With DFT-PBE, we obtain for chalcopyrite CuAlSe₂ in #122 a unit-cell volume (16 atoms) of 357.5 Å³.

Calculations on Pd₅InP in #123 with r²SCAN+rVV10 yield a unit cell volume of 107.2 Å³ and a number of formula units Z of 1.

Calculations on Mn₃PtPdNi₇ in #47 with DFT-PBEsol yield a cell volume V (12 atoms) of 140.0 Å³ and a volume per atom of 11.67 Å³.

Calculations on NiNb₂N₄ in #55 with DFT-r2SCAN yield a volume of the conventional unit cell (Z = 2) of 137.9 Å³.

With DFT-PBE, we obtain for antifluorite Rb₂O a unit-cell volume of 323.9 Å³ and a number of atoms in the cell of 12.

Calculations on Fe₂PtNi₉ in #123 with PET-OMat-S (machine-learned potential) yield a unit cell volume of 136.6 Å³ and a number of atoms in the cell of 12.

With DFT-r2SCAN, we obtain for SrCa₃Zn₂N₂As₂ in #6 a cell volume of 204.8 Å³, a number of atoms in the cell of 10 and a volume per atom of 20.48 Å³.

Calculations on YAl₄BN₆ in #156 with SevenNet-0 (machine-learned potential) yield a volume of the unit cell (Z = 1) of 132.5 Å³.

With DFT-r2SCAN, we obtain for CaZrO₃ in #148 a unit cell volume (hexagonal axes) of 409.8 Å³ and a number of formula units Z of 6.

With PET-OMAD-S (machine-learned potential), we obtain for Hf₅BN₄ in #87 a cell volume V (20 atoms) of 236.4 Å³.

Calculations on SrCaCu₄O₄ in #119 with DFT-r2SCAN yield a cell volume of 278.4 Å³ and a number of atoms in the cell of 20.

Calculations on TaP in #187 with rev-vdW-DF2 yield a volume of the conventional unit cell (Z = 1) of 31.59 Å³ and a volume per atom of 15.80 Å³.

Calculations on GaAlNP in P3m1 with DFT-PBEsol yield a cell volume V of 60.11 Å³, a number of formula units Z of 1 and a volume per atom of 15.03 Å³.

Calculations on Sc₂InS in #166 with HSEsol yield a volume of the conventional unit cell (hexagonal axes, 12 atoms) of 242.2 Å³ and a volume per atom of 20.18 Å³.

Calculations on CdAl4SbAs2PSe in Pm with DFT-HSE06 yield a cell volume V (20 atoms) of 490.6 Å³.

Calculations on Ba₃CaTe₂Se₂ in #65 with PET-MAD-S 1.6 (machine-learned potential) yield a volume of the conventional unit cell of 600.4 Å³ and a number of formula units Z of 2.